When Hf3ZrP4O2 (space group Amm2) is calculated with MACE-MPA-0 (machine-learned potential), the unit-cell volume is 527.7 Å³, the number of atoms in the cell is 20 and the volume per atom is 26.39 Å³.

We ran r2SCAN on the gallium aluminum arsenide Ga5AlAs6 (space group C222) and found that its conventional cell volume is 546.5 Å³, its number of atoms in the cell is 24 and its volume per atom is 22.77 Å³.

When V4Si4As3Te (space group P4mm) is calculated with r2SCAN, the volume of the unit cell is 179.0 Å³ and the number of formula units Z is 1.

We ran PBE on the calcium titanium ruthenium oxide Ca2TiRuO6 (space group P4/mmm) and found that its conventional cell volume is 118.0 Å³ and its number of atoms in the cell is 10.

We ran PET-OMat-S (machine-learned potential) on SnWO5 (space group Amm2) and found that its unit-cell volume is 203.9 Å³ and its number of formula units Z is 2.

When Si(CN)F3 (space group R3m) is calculated with r²SCAN+D4, the conventional cell volume (hexagonal axes, 18 atoms) is 261.0 Å³ and the volume per atom is 14.50 Å³.

We ran LDA on Cd3BiNAs2 (space group P-6m2) and found that its unit cell volume is 176.7 Å³ and its number of atoms in the cell is 7.

When Li2HfI6 (space group P-31m) is calculated with rVV10, the unit cell volume is 306.0 Å³ and the number of formula units Z is 1.

When intermetallic Ag6InSn (space group P-6m2) is calculated with r2SCAN, the unit-cell volume (8 atoms) is 148.8 Å³ and the volume per atom is 18.60 Å³.

When BeSbF5 (space group P1) is calculated with r²SCAN+rVV10, the cell volume V (Z = 2) is 193.8 Å³ and the volume per atom is 13.84 Å³.

We ran MACE-MPA-0 (machine-learned potential) on intermetallic AgAl3 (space group C2/m) and found that its unit cell volume is 266.0 Å³, its number of formula units Z is 4 and its volume per atom is 16.62 Å³.

We ran r²SCAN+U+rVV10 on the bismuth cobalt manganese oxide BiCoMn2O6 (space group C2221) and found that its unit cell volume (80 atoms) is 913.6 Å³.

When the barium nickel phosphide BaNi2P2 (space group I4/mmm) is calculated with PBEsol, the unit cell volume (Z = 2) is 176.5 Å³.

When SiC3 (space group P-4m2) is calculated with Tersoff (force field), the unit cell volume is 35.12 Å³, the number of atoms in the cell is 4 and the volume per atom is 8.781 Å³.

When In5BP4Sb2 (space group Pm) is calculated with BEEF-vdW, the volume of the conventional unit cell is 321.8 Å³ and the number of atoms in the cell is 12.

We ran r²SCAN+rVV10 on KSc3S5 (space group Pnma) and found that its unit cell volume is 823.0 Å³ and its number of atoms in the cell is 36.

When YCuMo2O8 (space group P-1) is calculated with r2SCAN, the unit cell volume is 152.2 Å³, the number of atoms in the cell is 12 and the volume per atom is 12.68 Å³.

We ran r2SCAN on HgSe2S4 (space group C2) and found that its unit cell volume is 752.9 Å³ and its number of atoms in the cell is 28.

When Cd2SnO4 (space group Pbam) is calculated with r²SCAN+rVV10, the cell volume (14 atoms) is 175.7 Å³.

When intermetallic Li8Ag (space group I4/mmm) is calculated with PET-OMat-S (machine-learned potential), the volume of the unit cell is 332.3 Å³, the number of atoms in the cell is 18 and the volume per atom is 18.46 Å³.

We ran r2SCAN on intermetallic Nb2RuMo2 (space group I4/mmm) and found that its cell volume is 161.6 Å³ and its number of formula units Z is 2.

We ran AM05 on intermetallic BaNi3Cu2 (space group P6/mmm) and found that its volume of the unit cell (6 atoms) is 89.06 Å³.

We ran PBEsol+D3 on the lithium barium sulfide Li2BaS2 (space group I4/mmm) and found that its unit-cell volume is 193.8 Å³ and its number of formula units Z is 2.

We ran r²SCAN+D3(BJ) on KLi2SbSe2S2 (space group Fmm2) and found that its unit-cell volume (32 atoms) is 796.3 Å³.

We ran HISS on Lu2NBi (space group P4/nmm) and found that its unit cell volume (8 atoms) is 175.2 Å³.

We ran HSE06 on Cu3VS3Se (space group R3m) and found that its cell volume (hexagonal axes, Z = 3) is 500.7 Å³.

We ran r2SCAN on intermetallic HgAl8 (space group I4/mmm) and found that its unit cell volume is 300.0 Å³, its number of formula units Z is 2 and its volume per atom is 16.66 Å³.

When InGa3Sb2As2 (space group Amm2) is calculated with HISS, the unit-cell volume is 427.3 Å³, the number of formula units Z is 2 and the volume per atom is 26.70 Å³.

We ran LDA on InBP2 (space group R3m) and found that its volume of the unit cell (hexagonal axes, Z = 3) is 210.8 Å³ and its volume per atom is 17.57 Å³.

We ran r2SCAN on the scandium gallium nitride Sc2Ga3N5 (space group Pmn21) and found that its volume of the unit cell is 232.2 Å³ and its number of formula units Z is 2.

We ran SevenNet-0 (machine-learned potential) on the hafnium titanium oxide HfTi3O8 (space group P-4m2) and found that its unit cell volume is 125.0 Å³ and its number of formula units Z is 1.

We ran r2SCAN on Mg7Zn2Fe21O39N (space group Cm) and found that its unit cell volume (140 atoms) is 1495 Å³.